Computed values

Formula; Symmetry; Theory; Result
monoclinic C14H8Br2S2; C2/c; r2SCAN+rVV10; "EFG tensor eigenvalue Vzz for S -23.5 ×10²¹ V/m²; ηQ(S) 0.77; unsigned quadrupole coupling constant (QCC) of S 39.4 MHz; S NQR frequency ν_NQR (highest line) 21.5 MHz; EFG tensor eigenvalue Vzz for Br 73.7 ×10²¹ V/m²; ηQ(Br) 0.08"
orthorhombic LuSeBr; Pmmn; r2SCAN+rVV10; "EFG tensor eigenvalue Vzz for Br -10.8 ×10²¹ V/m²; ηQ(Br) 0.35; unsigned quadrupole coupling constant (QCC) of Br 80.4 MHz; Br NQR frequency ν_NQR (highest line) 41.0 MHz"
orthorhombic HoSI; Pmmn; r2SCAN+rVV10; "EFG tensor eigenvalue Vzz for S -0.43 ×10²¹ V/m²; ηQ(S) 0.85; unsigned quadrupole coupling constant (QCC) of S 0.714 MHz; S NQR frequency ν_NQR (highest line) 0.398 MHz; EFG tensor eigenvalue Vzz for I -11.4 ×10²¹ V/m²; ηQ(I) 0.16"
tetragonal Rb4IrO4; I4/m; DFT-r2SCAN; "EFG tensor eigenvalue Vzz for Rb 6.84 ×10²¹ V/m²; ηQ(Rb) 0.02; unsigned quadrupole coupling constant (QCC) of Rb 22.1 MHz; Rb NQR frequency ν_NQR (highest line) 11.0 MHz; EFG tensor eigenvalue Vzz for O -7.42 ×10²¹ V/m²; ηQ(O) 0.29"